Calculations on C12H32O22Yb2 (space group P-1, #2) with r2SCAN+rVV10 yield a local magnetic moment on Yb of 0.95 μB.